Computed values

GdYH$_2$O$_2$ (No. 115) / DFT (r2SCAN) / net magnetic moment μ 0.0 Bohr magnetons per atom
CsSH (cesium hydrosulfide) (No. 87), hole carriers / r²SCAN + SOC / Seebeck coefficient S at T = 300 K and doping concentration 1e+18 cm⁻³ 603 uV/K / Seebeck coefficient S at T = 300 K and doping concentration 1e+19 cm⁻³ 407 uV/K / Seebeck coefficient S at T = 300 K and doping concentration 1e+20 cm⁻³ 226 uV/K / Seebeck coefficient S at T = 300 K and doping concentration 1e+21 cm⁻³ 109 uV/K
Ge$_3$TeSe$_2$ (No. 156) / r²SCAN+rVV10 / average on-site harmonic force constant for germanium 66 N/m / average on-site harmonic force constant for tellurium 96 N/m / average on-site harmonic force constant for selenium 69 N/m
TiTa$_2$Nb$_2$C$_4$ (No. 8) / DFT (r2SCAN) / ρ$_{calc}$ 9.754 g/cc / average nearest-neighbor distance 2.096 Å / a-axis lattice constant 9.904 Å / b 4.468 Å / lattice parameter c 7.003 Å / angle between the a and c axes of the conventional cell 135.0 °
Y4Ir (I4/m), 193Ir Mössbauer spectrum / DFT (r2SCAN) / Ir Mössbauer isomer shift with respect to iridium metal 2.13 mm/s
Ti4CN3 (R-3m) / DFT (r2SCAN) / B$_0$ 288 GPa
LiSrBO$_3$ (No. 14), T = 600 K / DFT (r2SCAN) / lattice heat conductivity 1.8 W/mK / lattice thermal conductivity κ$_{pure}$ of isotopically pure material 1.8 W/mK / lattice thermal conductivity κ$_L$ for 100 nm grains 1.6 W/mK / phonon thermal diffusivity D$_{ph}$ 0.59 mm²/s / volumetric heat capacity at constant volume 3.08 MJ/(m³ K) / heat-capacity-weighted anharmonic linewidth (% of frequency) 7.5
NbVS$_2$Se$_2$ (No. 164), opposite spins on successive (0001) layers / DFT (PBEsol) / DOS near E$_F$ (about ±0.4 eV) 0.598 states/eV per atom / largest atomic spin magnetic moment 1.036 μB
Ti3Ni2In3 (P-62m) / DFT (r2SCAN) / paramagnetic Curie temperature θ$_p$ 107 K
FePt$_6$Ga (No. 123) / DFT (r2SCAN) / average Bader charge of Fe 1.07 e / average Bader charge of Pt -0.34 e / average Bader charge of Ga 0.98 e
Tl$_3$InAt$_4$ (No. 139) / r²SCAN shifted to the HSE06 gap + SOC / long-wavelength limit of the optical refractive index n$_∞$ 3.02 / high-frequency dielectric constant ε$_∞$ 9.11 / refractive index at 589 nm 3.79 / Δn(λ → ∞) 0.009 / 589 nm birefringence 0.013 / direct optical absorption onset E$_{onset}$ at 1 μm⁻¹ 1.14 eV
CrPd$_5$Au$_2$ (No. 139) / DFT (r2SCAN) / magnetic polarization J 0.38 T / P(E$_F$) 39 %